Simulation summary

Crystal & Symmetry & Case & Functional & Result & experiment \\
\hline
orthorhombic CaGa & Cmcm, No. 63 & with the lattice vectors of CaSi & DFT (r2SCAN) & density of states within about 0.2 eV of the Fermi level 0.617 states/eV per atom; mean Fermi velocity 4.484 10⁵ m/s; Drude plasma energy (mean over directions) 4.219 eV; resistivity times mean free path, ρλ (mean over directions) 14.71 10⁻¹⁶ Ω m² & - \\
Ag5Te2S & Fmmm & - & DFT-PBE & computed band gap 0.00 eV & - \\
rhombohedral ordered K$_{0.4}$Na$_{1.6}$O & R-3m, No. 166 & - & hybrid DFT (HSE06) & computed least direct gap 2.60 eV & - \\
monoclinic CaBiO$_2$I & P2$_1$/m, No. 11 & - & r2SCAN+rVV10 & formation energy -2.02 eV/atom & - \\
monoclinic ZnTa$_2$O$_6$ & P2$_1$/c, No. 14 & without spin polarization & DFT (r2SCAN) & density 8.46 g/cm³; cohesive energy 6.60 eV/atom & - \\
PbF4 & I4/mmm & - & hybrid DFT (HSE06) & computed least direct gap 4.24 eV & - \\
fcc Cu & - & - & r2SCAN+rVV10 & density of states within about 0.2 eV of the Fermi level 0.284 states/eV per atom; mean Fermi velocity 11.50 10⁵ m/s & - \\
rhombohedral Zr$_3$Fe$_8$Cd & R3m, No. 160 & - & DFT (r2SCAN) & root-mean-square Fermi velocity 2.10 10⁵ m/s; excess of the majority spin's squared plasma frequency over the minority's 2.6 eV² & - \\
monoclinic TiO$_2$ & P2$_1$/c, No. 14 & - & DFT (r2SCAN) & static dielectric constant 181.1 & TiO2 (rutile, P42/mnm): static permittivity = 173 (single crystal, along the principal crystal axis) \\
cubic LiLaMgIn & F-43m, No. 216 & - & DFT (r2SCAN) & computed band gap 0.00 eV & - \\
orthorhombic Mo$_3$Al & Immm, No. 71 & - & DFT-PBEsol & lowest optical phonon at the zone centre (negative if imaginary) 159.9 cm⁻¹; electron-phonon coupling constant λ 0.562; electrons' mean free path at 300 K 4.175 nm & - \\
monoclinic BaReO$_3$Cl$_3$ & P2$_1$, No. 4 & - & r2SCAN+rVV10 & volume 21.8 Å³/atom & - \\
monoclinic RbKMnAl$_4$O$_9$ & Cm, No. 8 & - & r2SCAN+U & net magnetic moment 0.00 μB/atom & - \\
orthorhombic KNbVF$_6$ & Pmmm, No. 47 & - & r2SCAN+U+rVV10 & density 3.47 g/cm³; energy above competing phases 133 meV/atom & - \\
cubic Hf$_2$CuZn & Fm-3m, No. 225 & - & DFT (r2SCAN) & density 11.67 g/cm³; cohesive energy 4.66 eV/atom; states at Fermi level 0.77 per eV per atom & - \\
triclinic Cs$_3$NiO$_2$(O$_2$)$_2$ & P-1, No. 2 & - & r2SCAN+U & density 4.08 g/cm³ & - \\